Calculated properties

CoPtPd6Si8 (Pm) by PBEsol -> mean distance between the palladium site and the 10 closest atoms 2.637 Å